Computed values

| Crystal | Space group | Functional | Remark | Result |
|---|---|---|---|---|
| hexagonal Ti4C2PSe | P-6m2 | DFT (r2SCAN) | - | unit cell volume 104.0 Å³; number of atoms in the cell 8 |
| BaSrWMoO8 | I-4 | BEEF-vdW | - | unit cell volume 398.7 Å³; number of atoms in the cell 24 |
| orthorhombic Sr4Co6MoO16 | Fmm2 | PBE+U | - | unit cell volume 1868 Å³; number of atoms in the cell 108 |
| hexagonal WPtGe | P-62m | DFT-PBE | - | unit cell volume 141.4 Å³; number of atoms in the cell 9 |
| monoclinic Hg2SO4 | P2/c | r2SCAN+D4 | - | unit cell volume (Z = 2) 232.7 Å³; volume per atom 16.62 Å³ |
| xenotime-type LuAsO4 | - | DFT-PBEsol | - | unit cell volume 301.1 Å³; number of formula units Z 4 |
| Ti4NbCo3 | P4/mmm | DFT (r2SCAN) | doubtful: the cells may be in different spin or electronic states, so their differences needn't come from the stated change | unit cell volume 115.3 Å³; number of formula units Z 1 |
| orthorhombic LiNi8Si2 | Immm | DFT (r2SCAN) | - | unit cell volume 235.6 Å³; number of atoms in the cell 22; volume per atom 10.71 Å³ |